r2SCAN+rVV10 predicts that CaMg$_{2}$Bi$_{2}$(0001) on a MoO$_{3}$(100) substrate has an ideal work of separation (W$_{sep}$) of 1.16 J/m^2 and a shortest nearest-neighbor distance across the interface of 1.95 Å.

r2SCAN+rVV10 predicts that NiGe(001) on a cubic BN(100) substrate (remark: this method failed a lab check: work of separation) has an ideal work of separation (W$_{sep}$) of 2.26 J/m^2.

r2SCAN+rVV10 gives SrTiO$_{3}$(100) on an InN(10$\bar{1}$0) substrate an ideal work of separation (W$_{sep}$) of 1.64 J/m^2, a shortest nearest-neighbor distance across the interface of 1.91 Å and an interface dipole barrier of 0.41 eV.

r2SCAN+rVV10 predicts that cubic CdS(100) on a ZnP$_{2}$(001) substrate has an ideal work of separation (W$_{sep}$) of 0.53 J/m^2, a shortest nearest-neighbor distance across the interface of 2.38 Å and an interface dipole barrier of 0.03 eV.

r2SCAN+rVV10 gives Cmcm Sr2Ta2O7(010) on I-42d CuGaSe2(110) an ideal work of separation (W$_{sep}$) of 0.795 J/m^2, a shortest nearest-neighbor distance across the interface of 1.97 Å and an interface dipole barrier of -1.44 eV.

r2SCAN+rVV10 gives Ti$_{2}$Se(100) on a TiAl$_{3}$(101) substrate an ideal work of separation (W$_{sep}$) of 2.90 J/m^2, a shortest nearest-neighbor distance across the interface of 2.39 Å and a contact potential difference Φ(film) − Φ(substrate) of -0.596 eV.

r2SCAN+rVV10 predicts that Ga$_{2}$AsP(100) [zincblende (110)] on an AgScO$_{2}$(01$\bar{1}$2) substrate has an ideal work of separation (W$_{sep}$) of 0.88 J/m^2, a shortest nearest-neighbor distance across the interface of 1.63 Å and an interface dipole barrier of 1.20 eV.

r2SCAN+rVV10 predicts that NbGe$_{2}$(0001) on an IrSi(101) substrate has an ideal work of separation (W$_{sep}$) of 2.89 J/m^2, a shortest nearest-neighbor distance across the interface of 2.42 Å and a contact potential difference Φ(film) − Φ(substrate) of -0.91 eV.

r2SCAN+rVV10 predicts that AgGaSe$_{2}$(103) on a CuAlTe$_{2}$(103) substrate has an ideal work of adhesion of 1.32 J/m^2, a distance between the closest film and substrate atoms of 2.39 Å and an interface dipole potential step of -0.18 eV.

r2SCAN+rVV10 gives Fm-3m Li2O(111) on F-43m TiCoSb(110) an ideal work of separation (W$_{sep}$) of 0.91 J/m^2, a shortest nearest-neighbor distance across the interface of 1.89 Å and an interface dipole barrier of -2.71 eV.

r2SCAN+rVV10 gives AuSn(10$\bar{1}$1) on a HgCdO$_{2}$(100) substrate (remark: this method failed a lab check: work of separation) an ideal work of separation (W$_{sep}$) of 0.935 J/m^2.

r2SCAN+rVV10 predicts that Mg$_{2}$GeO$_{4}$(111) on a CaNb$_{2}$O$_{6}$(100) substrate has an ideal work of separation (W$_{sep}$) of 2.60 J/m^2, a shortest nearest-neighbor distance across the interface of 2.00 Å and an interface dipole barrier of 3.15 eV.

r2SCAN+rVV10 predicts that Mo(110) on an Ir$_{2}$P(110) substrate has an ideal work of separation (W$_{sep}$) of 5.07 J/m^2, a shortest nearest-neighbor distance across the interface of 2.58 Å and a contact potential difference Φ(film) − Φ(substrate) of -0.515 eV.

r2SCAN+rVV10 gives TiAl(101) on BeAl2O4(101) (olivine structure) (remark: this method failed a lab check: a work of adhesion's change between two substrates) a separation work of 2.03 J/m^2, an adhesion work (no more than twice the surface energy of the metal) of 2.03 J/m^2 and an equilibrium wetting angle θ$_{eq}$ of 90 °.

r2SCAN+rVV10 predicts that NdZn(100) on a NiGe(001) substrate has an ideal work of separation (W$_{sep}$) of 2.83 J/m^2, a shortest nearest-neighbor distance across the interface of 2.74 Å and a contact potential difference Φ(film) − Φ(substrate) of -1.62 eV.

r2SCAN+rVV10 gives TiC(100) on a Ca$_{2}$Si(100) substrate (remark: this method failed a lab check: work of separation) an ideal work of separation (W$_{sep}$) of 1.01 J/m^2.

r2SCAN+rVV10 predicts that Ti$_{2}$GaN(0001) on a Ti(0001) substrate has an ideal work of separation (W$_{sep}$) of 4.93 J/m^2, a shortest nearest-neighbor distance across the interface of 2.90 Å and a contact potential difference Φ(film) − Φ(substrate) of 0.171 eV.

r2SCAN+rVV10 predicts that InNbO$_{4}$(010) on a BaWO$_{4}$(101) substrate has an ideal work of separation (W$_{sep}$) of 0.720 J/m^2, a shortest nearest-neighbor distance across the interface of 2.21 Å and an interface dipole barrier of 1.82 eV.

r2SCAN+rVV10 gives Pb(001) on CaMoO4(112) (scheelite structure) (remark: this method failed a lab check: a work of adhesion's change between two substrates) a separation work of 0.36 J/m^2, an adhesion work (no more than twice the surface energy of the metal) of 0.36 J/m^2 and an equilibrium wetting angle θ$_{eq}$ of 103 °.

r2SCAN+rVV10 predicts that NbRh$_{3}$(111) on a MgF$_{2}$(101) substrate (remark: this method failed a lab check: work of separation) has an ideal work of separation (W$_{sep}$) of 1.08 J/m^2.

r2SCAN+rVV10 gives Pm-3m CsCl(110) on I-42d CuInSe2(110) an ideal work of separation (W$_{sep}$) of 0.340 J/m^2, a shortest nearest-neighbor distance across the interface of 2.69 Å and an interface dipole barrier of -2.37 eV.

r2SCAN+rVV10 gives Pnma CaTiO3(001) on P-4m2 InGaP2(100) [zincblende (110)] an ideal work of separation (W$_{sep}$) of 1.27 J/m^2, a shortest nearest-neighbor distance across the interface of 1.97 Å and an interface dipole barrier of -2.00 eV.

r2SCAN+rVV10 predicts that PrPt$_{2}$(110) on a ScPdSb(110) substrate (remark: this method failed a lab check: work of separation) has an ideal work of separation (W$_{sep}$) of 2.44 J/m^2.

r2SCAN+rVV10 predicts that the Hf(0001)/HfO$_{2}$(101) (tetragonal zirconia type) interface (remark: this method failed a lab check: a work of adhesion's change between two substrates) has a separation work of 2.28 J/m^2, an adhesion work (no more than twice the surface energy of the metal) of 2.28 J/m^2 and an equilibrium wetting angle θ$_{eq}$ of 87 °.